Computed values

- MoMnCo4 (F-43m): r2SCAN local magnetic moment on Mo -0.72 Bohr magnetons, local magnetic moment on Mn 3.53 Bohr magnetons, local magnetic moment on Co 1.79 Bohr magnetons
- CrFePd14 (P4/mmm): r2SCAN local magnetic moment on Cr -3.28 Bohr magnetons, local magnetic moment on Fe 3.60 Bohr magnetons
- KScPuBr6 (P-31c): r2SCAN+rVV10 local magnetic moment on Sc 0.22 Bohr magnetons, local magnetic moment on Pu 5.34 Bohr magnetons
- Ni2(OH)3Cl (R-3m): r2SCAN+U local magnetic moment on O 0.05 Bohr magnetons, local magnetic moment on Cl 0.09 Bohr magnetons
- Co14IrPt (P4/mmm): r2SCAN local magnetic moment on Ir 0.76 Bohr magnetons, local magnetic moment on Pt 0.39 Bohr magnetons
- Rb2AgCeBr6 (P2_1/c): r2SCAN+U local magnetic moment on Ce 1.01 Bohr magnetons
- La8GaGe2 (C2/m): r2SCAN local magnetic moment on Ge -0.04 Bohr magnetons
- Fe6IrPt (P4/mmm): r2SCAN local magnetic moment on Ir 0.84 Bohr magnetons, local magnetic moment on Pt 0.55 Bohr magnetons
- MnFe2AuN (P4/mmm): r2SCAN local magnetic moment on Mn 3.26 Bohr magnetons, local magnetic moment on Fe 2.57 Bohr magnetons, local magnetic moment on Au 0.10 Bohr magnetons
- Fe2MnGa (Immm): r2SCAN local magnetic moment on Fe 2.75 Bohr magnetons, local magnetic moment on Mn 3.32 Bohr magnetons, local magnetic moment on Ga -0.13 Bohr magnetons
- YCu2F8 (I422): r2SCAN local magnetic moment on Cu 0.40 Bohr magnetons
- Tl2NiBr6 (Fm-3m): r2SCAN+U+rVV10 local magnetic moment on Ni 1.04 Bohr magnetons, local magnetic moment on Br -0.12 Bohr magnetons
- MnUTe3 (Cmcm): r2SCAN+rVV10 local magnetic moment on Mn 4.28 Bohr magnetons, local magnetic moment on U 2.47 Bohr magnetons
- Rh2FeAl (Fm-3m): r2SCAN local magnetic moment on Rh 0.60 Bohr magnetons, local magnetic moment on Fe 3.44 Bohr magnetons
- CoRuIr (Imm2): r2SCAN local magnetic moment on Co 1.65 Bohr magnetons, local magnetic moment on Ru -0.15 Bohr magnetons
- Ca2PuBr6 (R-3): r2SCAN+rVV10 local magnetic moment on Pu 5.54 Bohr magnetons